DFT results

r2SCAN predicts that the (110) surface of beta-Ta2H in C222 has a work function φ of 4.19 eV.

LDA gives the (100) surface of SrIn8 in I4/mmm (4.9 Å film) a work function φ of 4.14 eV.

PBEsol predicts that the (11-20) surface of Sc4Pt2CuZn in R-3m, no. 166 (6.9 Å thick film) has a work function φ of 3.68 eV.

r2SCAN predicts that the (001) surface of Fe3Co in Immm (ending in 2 Fe over FeCo) has a work function φ of 4.92 eV.